r2SCAN predicts that Hf$_4$C$_2$S [R-3m] has a plasma frequency ω$_p$ of 2.29 eV, a root mean square (RMS) electron velocity on the Fermi surface of 3.47 ×10⁵ m/s, a ρ·λ of 36.0 ×10⁻¹⁶ Ω m², a ħω_p,min of 1.05 eV, a highest plasma frequency ω$_p$ in any direction of 2.71 eV and a product of bulk resistivity and mean free path (ρ$_{0λ}$) along the optimal axis of 26.1 ×10⁻¹⁶ Ω m². r2SCAN gives Sn$_2$Ni$_6$P [P-62m] a plasma frequency ω$_p$ of 3.72 eV, a root mean square (RMS) electron velocity on the Fermi surface of 5.47 ×10⁵ m/s, a ρ·λ of 20.2 ×10⁻¹⁶ Ω m², a ħω_p,min of 3.55 eV, a highest plasma frequency ω$_p$ in any direction of 3.80 eV and a product of bulk resistivity and mean free path (ρ$_{0λ}$) along the optimal axis of 18.6 ×10⁻¹⁶ Ω m².